r2SCAN+U predicts that orthorhombic In2VO5 (space group #33) has a rms displacement at 298 K (O, a) of 0.083 Å, a rms displacement at 298 K (O, b) of 0.079 Å and a rms displacement at 298 K (O, c) of 0.074 Å.